Calculated properties

1. TaIrCo6 (space group P4/mmm, #123): LDA (remark: doubtful: the smearing may have much effect on the result) density of states within about 0.2 eV of the Fermi energy 1.552 states/eV per atom, spin polarization near the Fermi level 17.70 %, maximum site-projected spin moment 0.622 Bohr magnetons
2. CaNi2P4 (100) surface (space group Fddd, #70), 6.4 Å film: HSE06 density of states within about 0.2 eV of the Fermi energy 0.320 states/eV per atom